Calculated properties

compound & symmetry & system & theory & result \\
\hline
orthorhombic La$_{3}$CuO$_{6}$ & No. 36 & - & r2SCAN and HSE06 & vibrational frequency with the highest IR intensity 280 cm⁻¹; absolute infrared intensity of the most intense band 1446 km/mol; total intensity of the IR-active modes 7776 km/mol; highest polar LO phonon frequency 595 cm⁻¹ \\
triclinic La$_{4}$Ce$_{7}$O$_{20}$ & No. 2 & - & r2SCAN & compression modulus 155 GPa \\
AuIn8 & I4/mmm & (110) surface, 13.9 Å film & r2SCAN & specific surface energy 0.3 J m⁻² \\
orthorhombic Ho$_{2}$SiO$_{4}$Se & No. 57 & - & r2SCAN & Ho RMS displacement per axis at 298 K 0.073 Å; Si RMS displacement per axis at 298 K 0.059 Å; O RMS displacement per axis at 298 K 0.074 Å; Se RMS displacement per axis at 298 K 0.084 Å \\